Q: What does DFT (r2SCAN) give for YV$_2$Fe$_5$Co$_5$ [Imm2]?
A: The plasma energy ħω_p is 2.41 eV, the Fermi velocity v$_F$ (rms) is 1.93 ×10⁵ m/s, the λ × ρ$_0$ is 20.8 ×10⁻¹⁶ Ω m², the smallest intraband plasma frequency is 2.29 eV, the largest principal plasma frequency is 2.55 eV and the ρλ along the most favorable axis is 20.3 ×10⁻¹⁶ Ω m².

Q: What does DFT (r2SCAN) give for ZrSnO4 [C2/c]?
A: The minimum Sn–neighbor distance d$_{min}$ is 1.998 angstrom.

Q: What does DFT (r2SCAN) give for Ba$_2$LuCu$_3$O$_7$ [Pmmm]?
A: The bulk modulus B$_0$ is 127 GPa.

Q: What does DFT (r2SCAN) give for Gd2O2Te [I4/mmm]?
A: The electron effective mass is 2.50 m₀.

Task: estimate the hybrid DFT (HSE06) result for MnTeSe [F$\bar{4}$3m].
Answer: calculated bandgap energy 0.00 eV

Q: What does HSE06 + spin-orbit coupling give for negative charge carriers (e⁻) in orthorhombic perovskite ScAlO$_3$?
A: The thermoelectric power at 300 K and a carrier density of 1e+18 cm⁻³ is -720 μV K⁻¹, the thermoelectric power at 300 K and a carrier density of 1e+19 cm⁻³ is -522 μV K⁻¹, the thermoelectric power at 300 K and a carrier density of 1e+20 cm⁻³ is -324 μV K⁻¹ and the thermoelectric power at 300 K and a carrier density of 1e+21 cm⁻³ is -132 μV K⁻¹.

Q: What does r2SCAN+U and HSE06 give for FeW$_3$(PO$_4$)$_6$ [P1] (remark: signs depend on the cell's orientation)?
A: The piezoelectric constant d11 is 0.4 pC/N, the piezoelectric constant d12 is -0.9 pC/N, the piezoelectric constant d13 is -1.3 pC/N, the piezoelectric constant d14 is 0.3 pC/N, the piezoelectric constant d15 is 4.2 pC/N and the piezoelectric constant d16 is -1.9 pC/N.

Task: estimate the r2SCAN with HSE06 band edges result for a vacancy on the oxygen sublattice in Mg$_3$ZnO$_4$ [P$\bar{4}$3m] (remark: further charges may be stable).
Answer: unpaired electron count at charge +2 0.00, unpaired electron count at charge +1 1 and unpaired electron count at charge 0 0.00